DFT results

Crystal & Space group & Theory & Density of states at the Fermi energy [per eV per atom] \\
\hline
monoclinic Au7Ga2Sr2 & C2/m & DFT (r2SCAN) & 0.38 \\
cubic Cr2W & Fd-3m & DFT (r2SCAN) & 1.34 \\
orthorhombic AlGaMg & Pnma & DFT (r2SCAN) & 0.28 \\
tetragonal Co3Fe & I4/mmm & DFT (r2SCAN) & 0.61 \\
AgPb2Cl6 & P42/mnm & r2SCAN+rVV10 & 0.61 \\
monoclinic FeSi2Tb2 & C2/m & DFT (r2SCAN) & 0.45 \\
orthorhombic AlAu2Ba & Pnma & DFT (r2SCAN) & 0.44 \\
TaNbRh2 & P4/mmm & DFT (r2SCAN) & 0.75 \\